{"compound": "monoclinic KPb₂BiCl₈ (potassium lead bismuth chloride)", "space_group": "P2/m, no. 10", "method": "HSE06", "theoretical least direct gap [eV]": 4.12, "theoretical band gap with spin-orbit coupling [eV]": 2.71, "theoretical least direct gap with spin-orbit coupling [eV]": 3.07}
{"compound": "orthorhombic NbF₅ (niobium fluoride)", "space_group": "Pnma, no. 62", "method": "HSE06", "theoretical least direct gap [eV]": 7.11, "theoretical band gap with spin-orbit coupling [eV]": 7.10}
{"compound": "orthorhombic ordered K₁.₅Li₀.₅Te", "space_group": "Ibam, no. 72", "method": "r2SCAN+rVV10", "theoretical least direct gap [eV]": 2.44, "theoretical band gap with spin-orbit coupling [eV]": 2.26}
{"compound": "monoclinic PbNiCo₃O₈ (lead nickel cobalt oxide)", "space_group": "C2/m, no. 12", "method": "HSE06", "theoretical least direct gap [eV]": 1.26, "theoretical band gap with spin-orbit coupling [eV]": 1.27}
{"compound": "orthorhombic NaBaPaO₄ (sodium barium protactinium oxide)", "space_group": "Imma, no. 74", "method": "HSE06", "theoretical least direct gap [eV]": 5.00, "theoretical band gap with spin-orbit coupling [eV]": 4.68, "theoretical least direct gap with spin-orbit coupling [eV]": 4.75}
{"compound": "cubic Li₂O (lithium oxide)", "space_group": "Pn-3m, no. 224", "method": "r2SCAN", "theoretical least direct gap [eV]": 3.78}
{"compound": "Li4Sr3P4", "space_group": "Immm", "method": "HSE06", "theoretical least direct gap [eV]": 0.93}
{"compound": "rhombohedral FMgMn₅O₇", "space_group": "R3m, no. 160", "method": "HSE06", "theoretical least direct gap [eV]": 2.42}
{"compound": "monoclinic Ca₂NdRuO₆ (calcium neodymium ruthenium oxide)", "space_group": "Pc, no. 7", "method": "HSE06", "remark": "4f levels left out", "theoretical least direct gap [eV]": 2.85, "theoretical band gap with spin-orbit coupling [eV]": 2.67}
{"compound": "monoclinic MnN₆P₂Pa", "space_group": "C2/c, no. 15", "method": "HSE06", "theoretical least direct gap [eV]": 2.35, "theoretical band gap with spin-orbit coupling [eV]": 2.20}
{"compound": "monoclinic CN₄O₂Rb", "space_group": "C2/c, no. 15", "method": "HSE06", "theoretical least direct gap [eV]": 2.48, "theoretical band gap with spin-orbit coupling [eV]": 2.48}
{"compound": "monoclinic B₁₂H₁₂Mg", "space_group": "Cc, no. 9", "method": "HSE06", "theoretical least direct gap [eV]": 6.12, "theoretical band gap with spin-orbit coupling [eV]": 5.98}
{"compound": "CdZn2F6", "space_group": "C2/m", "method": "r2SCAN", "theoretical least direct gap [eV]": 4.24}
{"compound": "monoclinic TlV₅S₈ (thallium vanadium sulfide)", "space_group": "Cm, no. 8", "method": "HSE06", "theoretical least direct gap [eV]": 1.48, "theoretical band gap with spin-orbit coupling [eV]": 1.40}
{"compound": "monoclinic Li₃Cr₂PuS₆ (lithium chromium plutonium sulfide)", "space_group": "C2/m, no. 12", "method": "r2SCAN", "theoretical least direct gap [eV]": 0.48, "theoretical band gap with spin-orbit coupling [eV]": 0.17}
{"compound": "triclinic Cl₄FNb", "space_group": "P-1, no. 2", "method": "r2SCAN+rVV10", "theoretical least direct gap [eV]": 2.87}
{"compound": "monoclinic KTlCdCl₄ (potassium thallium cadmium chloride)", "space_group": "P2₁/m, no. 11", "method": "r2SCAN+rVV10", "theoretical least direct gap [eV]": 4.31, "theoretical band gap with spin-orbit coupling [eV]": 4.07}
{"compound": "trigonal ordered Ga₀.₅Al₀.₅N", "space_group": "P3m1, no. 156", "method": "GW (G₀W₀@r2SCAN)", "theoretical least direct gap [eV]": 4.70, "quasiparticle weight at valence top": 0.79, "quasiparticle weight at conduction bottom": 0.83, "theoretical band gap with spin-orbit coupling [eV]": 4.69, "theoretical least direct gap with spin-orbit coupling [eV]": 4.69}
{"compound": "orthorhombic Ba₂BiInS₅ (barium bismuth indium sulfide)", "space_group": "Cmc2₁, no. 36", "method": "HSE06+D3", "theoretical least direct gap [eV]": 2.83}
{"compound": "monoclinic KYCl₄ (potassium yttrium chloride)", "space_group": "P2/c, no. 13", "method": "r2SCAN+rVV10", "theoretical least direct gap [eV]": 5.36}
{"compound": "trigonal KLiPbCl₆ (potassium lithium lead chloride)", "space_group": "P312, no. 149", "method": "HSE06", "theoretical least direct gap [eV]": 2.90, "theoretical band gap with spin-orbit coupling [eV]": 2.85, "theoretical least direct gap with spin-orbit coupling [eV]": 2.88}
{"compound": "rhombohedral Y₆WO₁₂ (yttrium tungsten oxide)", "space_group": "R-3, no. 148", "method": "HSE06", "theoretical least direct gap [eV]": 4.60, "theoretical band gap with spin-orbit coupling [eV]": 4.44}
{"compound": "UW2Se6", "space_group": "Cm", "method": "HSE06+D3", "theoretical least direct gap [eV]": 0.48, "density [g/cm³]": 9.48, "energy above competing phases [meV/atom]": 310}
{"compound": "RbK2LiGe3Si", "space_group": "Pmn21", "method": "HSE06", "theoretical least direct gap [eV]": 2.03, "theoretical band gap with spin-orbit coupling [eV]": 1.73}